Simulation summary

[r²SCAN+U] monoclinic Y2NiRhO6 (P21/c, No. 14) (remark: may be too low, without LO-TO splitting): max. phonon frequency = 650 cm-1
[r²SCAN+rVV10] GdSI (Pmmn): max. phonon frequency = 329 cm-1, highest LO phonon frequency at Γ = 322 cm-1, average phonon frequency = 137 cm-1, Debye temperature Θ_D based on the mean phonon frequency ⟨ω⟩ = 263 K, largest gap in the vibrational density of states (VDOS) = 33 cm-1, E_ZPE = 25.5 meV/atom
[r²SCAN] tetragonal Ir2TiAl (I4/mmm, No. 139): max. phonon frequency = 404 cm-1, average phonon frequency = 200 cm-1, Debye temperature Θ_D based on the mean phonon frequency ⟨ω⟩ = 383 K, largest gap in the vibrational density of states (VDOS) = 21 cm-1, E_ZPE = 37.1 meV/atom, constant-volume specific heat (Cv, 298 K) = 0.198 J/(g K)
[r²SCAN] MgFe6Ge6 (P6/mmm): max. phonon frequency = 316 cm-1, average phonon frequency = 189 cm-1, Debye temperature Θ_D based on the mean phonon frequency ⟨ω⟩ = 363 K, largest gap in the vibrational density of states (VDOS) = 0 cm-1, E_ZPE = 35.2 meV/atom, constant-volume specific heat (Cv, 298 K) = 0.378 J/(g K)
[r²SCAN] BaCu2S2 (Pnma): max. phonon frequency = 300 cm-1, average phonon frequency = 152 cm-1, Debye temperature Θ_D based on the mean phonon frequency ⟨ω⟩ = 291 K, largest gap in the vibrational density of states (VDOS) = 18 cm-1, E_ZPE = 28.2 meV/atom, constant-volume specific heat (Cv, 298 K) = 0.359 J/(g K)
[r²SCAN] orthorhombic TbCu(SO4)(OH)3 (Pnma, No. 62): max. phonon frequency = 3737 cm-1, average phonon frequency = 724 cm-1, Debye temperature Θ_D based on the mean phonon frequency ⟨ω⟩ = 1388 K, largest gap in the vibrational density of states (VDOS) = 2331 cm-1, E_ZPE = 134.6 meV/atom, constant-volume specific heat (Cv, 298 K) = 0.531 J/(g K)
[r²SCAN] monoclinic Ba2YAg5S6 (C2/m, No. 12): max. phonon frequency = 334 cm-1, highest LO phonon frequency at Γ = 334 cm-1, average phonon frequency = 141 cm-1, Debye temperature Θ_D based on the mean phonon frequency ⟨ω⟩ = 271 K, largest gap in the vibrational density of states (VDOS) = 15 cm-1, E_ZPE = 26.3 meV/atom
[r²SCAN+rVV10] Sr2ZnBiP (P21/m): max. phonon frequency = 386 cm-1, highest LO phonon frequency at Γ = 386 cm-1, average phonon frequency = 132 cm-1, Debye temperature Θ_D based on the mean phonon frequency ⟨ω⟩ = 252 K, largest gap in the vibrational density of states (VDOS) = 104 cm-1, E_ZPE = 24.5 meV/atom
[r²SCAN] monoclinic B13N2 (C2/m, No. 12): max. phonon frequency = 1302 cm-1, average phonon frequency = 727 cm-1, Debye temperature Θ_D based on the mean phonon frequency ⟨ω⟩ = 1395 K, largest gap in the vibrational density of states (VDOS) = 160 cm-1, E_ZPE = 135.3 meV/atom, constant-volume specific heat (Cv, 298 K) = 0.941 J/(g K)
[r²SCAN+U] rhombohedral ZnMnSn2O6 (R3, No. 146): max. phonon frequency = 642 cm-1, highest LO phonon frequency at Γ = 627 cm-1, average phonon frequency = 341 cm-1, Debye temperature Θ_D based on the mean phonon frequency ⟨ω⟩ = 655 K, largest gap in the vibrational density of states (VDOS) = 29 cm-1, E_ZPE = 63.5 meV/atom
[r²SCAN+rVV10] orthorhombic Y2TeS2 (Immm, No. 71): max. phonon frequency = 367 cm-1, highest LO phonon frequency at Γ = 367 cm-1, average phonon frequency = 170 cm-1, Debye temperature Θ_D based on the mean phonon frequency ⟨ω⟩ = 325 K, largest gap in the vibrational density of states (VDOS) = 19 cm-1, E_ZPE = 31.5 meV/atom
[r²SCAN+rVV10] orthorhombic technetium(IV) chloride (TcCl4) (Pbca, No. 61): max. phonon frequency = 410 cm-1, average phonon frequency = 196 cm-1, Debye temperature Θ_D based on the mean phonon frequency ⟨ω⟩ = 375 K, largest gap in the vibrational density of states (VDOS) = 50 cm-1, E_ZPE = 36.4 meV/atom, constant-volume specific heat (Cv, 298 K) = 0.474 J/(g K)